Compound, Symmetry, Case, Method, Remark, Incompressibility [GPa]
Ag2Te4O11, P-1, -, DFT (r2SCAN), -, 92
O4 Pb1 Zr1, "I4₁md, #109", -, DFT (r2SCAN), -, 178
Cr1 Sb1 Se3, "P2₁/m, #11", -, r2SCAN+rVV10, -, 36
Ge1 Li4 S6 Si1, "P1, #1", -, PET-OMat-S (machine-learned potential), -, 34
Mo4 V3, "I4/mmm, #139", -, PET-OMAD-S (machine-learned potential), -, 222
O8 W3, "Cmmm, #65", -, r2SCAN+U, -, 290
MgTi2, I4/mmm, -, DFT (r2SCAN), -, 78
Al1 Hf2 N1, "R-3m, #166", -, DFT (r2SCAN), -, 160
Y2FeAuC, P4/mmm, -, DFT (r2SCAN), -, 110
BiAlSe2, R-3m, -, r2SCAN+rVV10, -, 66
Ca2HgAs2, Cmc21, -, r2SCAN+rVV10, -, 48
TiGa15Bi8P8, C2, -, r2SCAN+rVV10, -, 62
Ga1 Mn2 Ni9, "P4/mmm, #123", -, DFT (r2SCAN), -, 192
MnGa2Al6, P-62m, -, DFT (r2SCAN), -, 86
Ba8 O22 V7, "C2/m, #12", -, r2SCAN+U, -, 96
As1 La4 Se3, "Cmmm, #65", -, r2SCAN+rVV10, -, 74
NbMoAs2, Imm2, 1 + 1 superlattice, PET-MAD-S 1.6 (machine-learned potential), -, 162
Al14 N18 Si3, "P3m1, #156", -, DFT (r2SCAN), -, 198
Co1 Si2 Ta5, "P-4m2, #115", -, DFT (PBEsol), -, 215
GaZr3N2, P63/mmc, -, DFT (r2SCAN), -, 181
S8 Sn2 Ti1 W1, "C2/m, #12", -, DFT (PBEsol), -, 36
C2 Ga1 Ir1 V4, "P-6m2, #187", -, DFT (r2SCAN), -, 237
SrCa3Ti4O12, Pm, -, DFT (r2SCAN), -, 159
Ni6Ge2Si, P-62m, -, DFT (PBEsol), -, 168
Au1 Zn1 Zr1, "P6₃/mmc, #194", -, DFT (r2SCAN), -, 133
ZrMo2SnSe8, P2/m, -, GFN1-xTB (tight binding), doubtful: it relaxed to a cell whose proportions differ from the given one's by over 8%, 44
As1 Mg1 Sb3 Sn3, "P4mm, #99", -, DFT (r2SCAN), -, 43
Pd6 Pt1 V2, "C2/m, #12", -, DFT (r2SCAN), -, 187
O6 Sn1 Sr1 Te1, "P312, #149", -, DFT (PBEsol), -, 95
NaSb(PO4)2, C2/m, -, DFT (r2SCAN), -, 41
Fe4 In1 Sc1, "F-43m, #216", -, DFT (r2SCAN), -, 108
Cr12 Cu3 Ga2 Se24, "I-4m2, #119", -, DFT (r2SCAN), -, 70